DFT results

According to DD-r2SCANH, vacancy-ordered double perovskite Cs₂TeI₆ has a computed direct band gap of 2.865 eV.

According to CAM-B3LYP, SrAl₄O₇ (C2/c) (+2% biaxial strain in the (001) plane) has a computed direct band gap of 8.594 eV. Experiment gives SrAl4O7 (C2/c) an optical gap of 5.11 eV (powder, doped with 15% Dy3+, combustion synthesis, UV absorption).